tetragonal V4MnNiIrSn in P4/nmm, No. 129 was studied in DFT (r2SCAN), where its magnetic moment per formula unit equals 1.4 μB. monoclinic ScGa3O6 in P2/m, No. 10 was studied in DFT (r2SCAN), where its magnetic moment equals 0.00 μB per formula unit. Within DFT (r2SCAN), monoclinic LiPtAsO5 in C2/c, No. 15 is found to have a total magnetic moment of 0.00 μB per formula unit. Within r²SCAN+rVV10, triclinic Cu2IBr4 in P1, No. 1 is found to have a total spin moment of 1.00 μB/formula unit. Within DFT (r2SCAN), scheelite-type thallous perrhenate is found to have a total spin moment per formula unit of 0.00 μB. Within DFT (r2SCAN), orthorhombic silver bismuthate (AgBiO3) in Pnn2, No. 34 is found to have a magnetic moment per formula unit of 0.00 μB. rhombohedral ScZr4Os5 in R-3m, No. 166 was studied in DFT (r2SCAN), where its total magnetic moment equals 0.00 μB per formula unit. Within r²SCAN+rVV10, orthorhombic K2LiSb in Cmcm, No. 63 is found to have a total magnetic moment per formula unit of 0.00 μB. Within r²SCAN+U, triclinic Cu2NiTaO6 in P1, No. 1 is found to have a total magnetic moment per formula unit of 0.00 μB. Within r²SCAN+rVV10, monoclinic Na2ZnSiSe4 in Pc, No. 7 is found to have a net magnetisation per formula unit of 0.00 μB. Within DFT (r2SCAN), FeIr2 in Immm is found to have a total spin moment of 2.60 μB/formula unit. hexagonal BaRh2 in P6_3/mmc, No. 194 was studied in DFT (r2SCAN), where its total spin moment per formula unit equals 0.00 μB. tetragonal Zr3Sb in I-4, No. 82 was studied in revTPSS, where its total spin moment equals 0.00 μB per formula unit. Mg6NiFeO8 in I4/mmm was studied in r²SCANh, where its magnetic moment equals 2.00 μB/formula unit. Within DFT (PBEsol), tetragonal iron monoxide (FeO) in P4_2/mmc, No. 131 (remark: not the ground state) is found to have a net moment per formula unit of 2.15 μB. Gd2Si2O7 in P41212 was studied in DFT (r2SCAN), where its magnetic moment per formula unit equals 0.00 μB. Within DFT (PBEsol), AgB2 in P-6m2 is found to have a magnetic moment of 0.00 μB/formula unit. Within r²SCAN+rVV10, tetragonal Zn6Mn2As2Te5 in P4_2/nmc, No. 137 is found to have a total magnetic moment of 0.00 μB/formula unit. Within r²SCAN0, Tl-2212 (TBCCO-2212) (remark: in its own antiferromagnetic order) is found to have a total magnetic moment per formula unit of 0.00 μB. orthorhombic MnNi8Zn3N3 in Pmmm, No. 47 was studied in DFT (r2SCAN), where its total magnetic moment equals 0.00 μB per formula unit. tetragonal CaCoNiGe2 in P4_2/mmc, No. 131 was studied in hybrid DFT (HSE06) (remark: another spin order may be lower), where its magnetic moment per formula unit equals 1.58 μB. Within r²SCAN+rVV10, Rh2VTe2 in Pnma is found to have a net magnetisation per formula unit of 0.00 μB. Within DFT (r2SCAN), CsLa7Ge3Te5 in P21/m is found to have a total spin moment of 0.00 μB per formula unit. V2MnSi6 in C222 was studied in DFT (r2SCAN), where its magnetic moment equals 0.97 μB/formula unit.